Computed values

Q: What does r2SCAN give for Ni2IrGe [P4/mmm]?
A: The elastic stiffness constant C11 is 356 GPa, the elastic stiffness constant C12 is 201 GPa, the elastic stiffness constant C13 is 166 GPa, the elastic stiffness constant C33 is 354 GPa, the elastic stiffness constant C44 is 132 GPa and the elastic stiffness constant C66 is 112 GPa.

Task: estimate the r2SCAN result for Cr2MnFeAl2 [P4mm, no. 99].
Answer: elastic stiffness constant C11 140 GPa, elastic stiffness constant C12 55.0 GPa, elastic stiffness constant C13 93.7 GPa, elastic stiffness constant C33 133 GPa, elastic stiffness constant C44 129 GPa and elastic stiffness constant C66 116 GPa

Task: estimate the r2SCAN result for La8CuZn2 [C2/m, no. 12].
Answer: elastic stiffness constant C44 20.4 GPa, elastic stiffness constant C55 7.9 GPa, elastic stiffness constant C66 19.1 GPa, elastic stiffness constant C15 0.2 GPa, elastic stiffness constant C25 -4.3 GPa and elastic stiffness constant C35 -2.7 GPa

Task: estimate the r2SCAN result for CuZrTiSe4 [Imma, no. 74].
Answer: elastic stiffness constant C44 30.0 GPa, elastic stiffness constant C55 34.8 GPa and elastic stiffness constant C66 25.9 GPa

Q: What does r2SCAN give for V2Pd13 [P-1, no. 2]?
A: The elastic stiffness constant C45 is 7.4 GPa, the elastic stiffness constant C46 is 12.9 GPa and the elastic stiffness constant C56 is -9.4 GPa.

Task: estimate the r2SCAN result for BaRh2(SeO3)4 [P2/c, no. 13].
Answer: elastic stiffness constant C44 34.8 GPa, elastic stiffness constant C55 19.3 GPa, elastic stiffness constant C66 28.4 GPa, elastic stiffness constant C15 0.2 GPa, elastic stiffness constant C25 3.0 GPa and elastic stiffness constant C35 0.2 GPa

Q: What does r2SCAN give for Hf3NiPd3As4 [Pm]?
A: The elastic stiffness constant C44 is 58.1 GPa, the elastic stiffness constant C55 is 42.6 GPa, the elastic stiffness constant C66 is 70.1 GPa, the elastic stiffness constant C15 is 1.4 GPa, the elastic stiffness constant C25 is 4.2 GPa and the elastic stiffness constant C35 is 3.8 GPa.

Task: estimate the r2SCAN result for Er2YbS4 [Pnma, no. 62].
Answer: elastic stiffness constant C11 118 GPa, elastic stiffness constant C12 42.4 GPa, elastic stiffness constant C13 54.5 GPa, elastic stiffness constant C22 152 GPa, elastic stiffness constant C23 34.1 GPa and elastic stiffness constant C33 121 GPa